Simulation summary

crystal  space group  functional  result
TiTa2Sn  #123  DFT-r2SCAN  nearest neighbours (Ta–Ta) 2.83 Å; nearest neighbours (Ti–Sn) 2.83 Å
Ti8N5  #115  DFT-r2SCAN  reflectance (450 nm) 51 %; reflectance (550 nm) 55 %; reflectance (633 nm) 57 %; reflectance (650 nm) 58 %